CoGa₂Ni (P4/mmm) by r2SCAN => C11 297 GPa, C12 81.0 GPa, C13 148 GPa, C33 227 GPa, C44 108 GPa, C66 54.7 GPa
α-Hg2MoO4 (C2/c) by r2SCAN => electron effective mass 0.59 m_e
CeO₄ScSr (Cmc2₁) by r²SCAN+U => magnetization 0.11 T
ordered LaSe₁.₇₅S₀.₂₅ (P1) by r²SCAN + SOC (remark: The undoped crystal's own electrons and holes change the coefficient by 10 μV/K or more up to 10¹⁹ per cm³ at 600 K and up to 10¹⁹ at 900 K, and the second set's often at heavier doping and lower temperature too. Those values hang on the gap, and on giving electrons and holes the same relaxation time. r2SCAN usually makes a gap too narrow) => σ/τ in the direction of maximum conductivity at zero doping and T = 300 K 0.0063 ×10¹⁸ per Ω m s, σ/τ in the direction of maximum conductivity at zero doping and T = 600 K 0.48 ×10¹⁸ per Ω m s, σ/τ in the direction of maximum conductivity at zero doping and T = 900 K 2.5 ×10¹⁸ per Ω m s, undoped σ/τ along the second-best conducting axis at room temperature 0.0029 ×10¹⁸ per Ω m s, undoped σ/τ along the second-best conducting axis at 600 K 0.28 ×10¹⁸ per Ω m s, undoped σ/τ along the second-best conducting axis at 900 K 1.5 ×10¹⁸ per Ω m s